Q: What does r2SCAN+rVV10 give for Ba$_2$(C$_2$O$_4$)$_2$·7H$_2$O (C2/c)?
A: The distance to the convex hull is 24 meV atom⁻¹, the energy of cohesion is 4.61 eV/atom and the calculated density is 2.81 g/cm³.

Task: estimate the r²SCAN result for Sr3IrO6 (R-3).
Answer: distance to the convex hull 38 meV atom⁻¹, energy of cohesion 5.22 eV/atom, calculated density 5.75 g/cm³ and SOC-corrected formation energy -2.276 eV/atom